{"compound": "Cs3Sb2I6Cl3", "space_group": "P3m1", "method": "r2SCAN+rVV10", "net magnetic moment μ [μ_B/atom]": 0.00}